Calculated properties

| Crystal | Symmetry | Case | Method | Result |
|---|---|---|---|---|
| KAg3SnSe4 | P-43m | - | r²SCAN+D3(BJ)-ATM | cell volume per atom 31.4 Å³ per atom |
| TaCo3S4 | P-43m | on the lattice of VCo3S4 | PBEsol+DMFT | largest screened d-shell local moment in the paramagnetic phase 0.627 Bohr magnetons; maximum equal-time d-shell moment 1.585 Bohr magnetons; quasiparticle mass enhancement 1.954 |